When Po3TeCl4 (space group Cm) is calculated with r2SCAN+D3(BJ), the unit cell volume is 495.0 Å³ and the number of formula units Z is 2.
We ran r2SCAN on the Ir-Ti-Al compound IrTi4Al5 (space group P4/mmm) and found that its unit cell volume (10 atoms) is 156.7 Å³.
When La2ZnCdSi2 (space group C2) is calculated with r2SCAN, the unit cell volume is 285.6 Å³, the number of formula units Z is 2 and the volume per atom is 23.80 Å³.
We ran r2SCAN+rVV10 on cesium magnesium scandium selenide (CsMgScSe3) (space group P21/m) and found that its unit cell volume (Z = 2) is 359.0 Å³.
When scandium indium nitride (Sc3In2N5) (space group I4/mmm) is calculated with PBEsol, the cell volume (20 atoms) is 235.8 Å³ and the volume per atom is 11.79 Å³.
We ran r2SCANh on Mg5SSe4 (space group R3m) and found that its volume of the conventional unit cell (hexagonal axes) is 763.3 Å³ and its number of formula units Z is 3.
When Ca2FeRu3Si2P2 (space group Iba2) is calculated with PET-OMat-S (machine-learned potential), the volume of the conventional unit cell is 646.1 Å³, the number of formula units Z is 4 and the volume per atom is 16.15 Å³.
When Ag2SiSeTe2 (space group Cmc21) is calculated with PET-MAD-S 1.6 (machine-learned potential), the unit cell volume (Z = 4) is 679.8 Å³ and the volume per atom is 28.32 Å³.
We ran r2SCAN on Ti3Ge (space group I-4) and found that its conventional cell volume (Z = 8) is 534.7 Å³ and its volume per atom is 16.71 Å³.
When La6(OH)2As5 (space group R-3m) is calculated with r2SCAN+D4, the cell volume (hexagonal axes, 45 atoms) is 1070 Å³ and the volume per atom is 23.78 Å³.
When Pb3SeTe2 (space group P-3m1) is calculated with r2SCAN, the cell volume is 197.9 Å³ and the number of atoms in the cell is 6.
When ZrTe (space group P-6m2) is calculated with LDA, the unit-cell volume is 45.29 Å³ and the number of formula units Z is 1.
When Ta5Nb3AlGaGe2 (space group P1) is calculated with vdW-DF2, the unit cell volume is 216.6 Å³ and the number of atoms in the cell is 12.
We ran PBE on Cs4I3Cl (space group Im-3m) and found that its volume of the conventional unit cell is 719.5 Å³ and its number of atoms in the cell is 16.
When the Ta-W compound Ta2W5 (space group I4/mmm) is calculated with PET-MAD-S 1.6 (machine-learned potential), the conventional cell volume (14 atoms) is 230.9 Å³.
We ran r2SCAN on the La-Al compound LaAl5 (space group P6/mmm) and found that its conventional cell volume (Z = 1) is 119.9 Å³.
We ran r2SCAN+rVV10 on SrCa5Ge2Se4S4 (space group Cm) and found that its volume of the unit cell is 799.0 Å³, its number of formula units Z is 2 and its volume per atom is 24.97 Å³.
When strontium magnesium chromium oxide (Sr3MgCrO6) (space group C2/c) is calculated with PBE+U, the conventional cell volume is 597.1 Å³ and the number of formula units Z is 4.
We ran vdW-DF2 on Ti3C2Si MAX phase and found that its unit cell volume is 152.8 Å³ and its number of formula units Z is 2.
When hafnium nickel phosphide (Hf6NiP2) (space group P-62m) is calculated with r2SCAN, the volume of the unit cell is 161.3 Å³ and the number of atoms in the cell is 9.
When bcc argon (space group Im-3m) is calculated with PBEsol+D3(BJ)-ATM, the volume of the conventional unit cell is 83.11 Å³ and the number of atoms in the cell is 2.
When lanthanum iron silicide (LaFe10Si2) (space group Immm) is calculated with r2SCAN, the volume of the conventional unit cell (Z = 2) is 348.9 Å³ and the volume per atom is 13.42 Å³.
When Mg5S4Te (space group I-4m2) is calculated with SevenNet-0 (machine-learned potential), the volume of the conventional unit cell (20 atoms) is 501.0 Å³.
We ran PBEsol on the Y-Rh-Sn compound Y3Rh2Sn (space group P4/mmm) and found that its unit cell volume (Z = 1) is 128.9 Å³.